DFT results

When CaV4O8 in No. 8 is calculated with r²SCAN+U, the conventional cell volume (Z = 2) is 290.9 Å³.
When C2H6S6 in P21/c is calculated with rVV10, the unit-cell volume (Z = 2) is 454.9 Å³.
When Cs4Ag2Te3 in No. 15 is calculated with r2SCAN, the unit cell volume (36 atoms) is 1774 Å³.
When Ta5W4 in P-3m1 is calculated with HISS, the volume of the conventional unit cell is 152.1 Å³, the number of atoms in the cell is 9 and the volume per atom is 16.90 Å³.
We ran r2SCAN on SrCaSn2Te3S in Pm and found that its volume of the unit cell (8 atoms) is 263.1 Å³.
We ran PBE on SrSnTi2O6 in P4/mmm and found that its cell volume V (Z = 1) is 123.5 Å³.
When Al9Ga3N2 in P-3m1 is calculated with HSEsol, the cell volume V is 216.4 Å³ and the number of formula units Z is 1.
We ran r²SCAN+rVV10 on BaSrNi2Zn2Ge4 in C222 and found that its cell volume V is 382.9 Å³, its number of atoms in the cell is 20 and its volume per atom is 19.14 Å³.
We ran r2SCAN on ScMgGa in No. 216 and found that its volume of the conventional unit cell (Z = 4) is 268.0 Å³ and its volume per atom is 22.33 Å³.
We ran r2SCAN on zinc-blende CuCl in No. 216 and found that its unit-cell volume (Z = 4) is 153.7 Å³ and its volume per atom is 19.22 Å³.
When Lu2Co3Al in R-3m is calculated with r2SCAN, the cell volume V (hexagonal axes, Z = 3) is 283.0 Å³.
When SnSSe in No. 156 is calculated with PBE+D3(BJ), the volume of the unit cell is 143.7 Å³, the number of formula units Z is 2 and the volume per atom is 23.94 Å³.
When MnCuZn6 in P4/mmm is calculated with HISS, the volume of the unit cell is 114.7 Å³ and the number of atoms in the cell is 8.
When B2 AlPt is calculated with MACE-MPA-0 (machine-learned potential), the volume of the unit cell (2 atoms) is 29.16 Å³.
We ran LDA on Mn2Rh3Ni3 in No. 115 and found that its conventional cell volume is 92.64 Å³ and its number of atoms in the cell is 8.
When GaInAsBi in No. 156 is calculated with PET-OMat-S (machine-learned potential), the cell volume V (4 atoms) is 126.6 Å³.
When NbInN2 in No. 123 is calculated with PET-OMAD-S (machine-learned potential), the conventional cell volume (4 atoms) is 46.53 Å³ and the volume per atom is 11.63 Å³.
We ran PBEsol on LaKF4 in No. 123 and found that its unit-cell volume (6 atoms) is 100.9 Å³.
We ran PBEsol on SiGe in Fmmm and found that its cell volume V is 360.3 Å³ and its number of formula units Z is 8.
We ran PBE on SmY2Fe2Co7 in No. 166 and found that its unit-cell volume (hexagonal axes, Z = 3) is 535.7 Å³.
When C3H3IN2O3 in No. 11 is calculated with rVV10, the unit cell volume is 305.9 Å³, the number of atoms in the cell is 24 and the volume per atom is 12.75 Å³.
When K2FeIO6 in No. 164 is calculated with r2SCAN, the unit-cell volume is 504.8 Å³, the number of formula units Z is 4 and the volume per atom is 12.62 Å³.
When Cs2Sn2Br4ClI in No. 38 is calculated with r2SCAN, the conventional cell volume (20 atoms) is 804.9 Å³.
When Fe7Ga in No. 225 is calculated with r2SCAN, the unit cell volume (32 atoms) is 389.1 Å³ and the volume per atom is 12.16 Å³.
We ran r²SCAN+rVV10 on TlScAlF7 in No. 4 and found that its unit cell volume is 274.2 Å³ and its number of formula units Z is 2.
When SrCaZrTiO6 in No. 112 is calculated with r2SCAN, the cell volume V is 250.8 Å³ and the number of formula units Z is 2.
When InSnF3 in No. 99 is calculated with r²SCANh, the cell volume V (5 atoms) is 106.4 Å³.
When BaO4Br2 in Ccce is calculated with SevenNet-l3i5 (machine-learned potential), the unit cell volume (Z = 4) is 620.4 Å³ and the volume per atom is 22.16 Å³.
We ran r²SCAN+SOC on alpha-WP2 and found that its volume of the unit cell (Z = 4) is 176.4 Å³.
We ran PBEsol on TaSi4C3Ge2 in No. 8 and found that its conventional cell volume (20 atoms) is 279.7 Å³.
We ran PBE on ordered Hf0.5Ti0.5O2 in No. 115 and found that its unit cell volume is 64.16 Å³ and its number of atoms in the cell is 6.
When Cs3AuSn4 in Pmmn is calculated with r²SCAN+rVV10, the unit cell volume is 673.9 Å³ and the number of formula units Z is 2.